DFT results

[DFT-r2SCAN] Ca₂CuO₂Cl₂ in No. 139, at 300 K: lattice contribution to the thermal conductivity along a within one grain of size 100 nm = 3.0 W m-1 K-1, intragranular κ_lat along the b axis (grain size 100 nm) = 3.0 W m-1 K-1, intragrain lattice thermal conductivity along c for a grain size of 100 nm = 0.93 W m-1 K-1
[r2SCAN+rVV10] Sr₂SiTe₂Se₂ in No. 11, at 300 K: lattice contribution to the thermal conductivity along a within one grain of size 100 nm = 0.45 W m-1 K-1, intragranular κ_lat along the b axis (grain size 100 nm) = 0.57 W m-1 K-1, intragrain lattice thermal conductivity along c for a grain size of 100 nm = 0.56 W m-1 K-1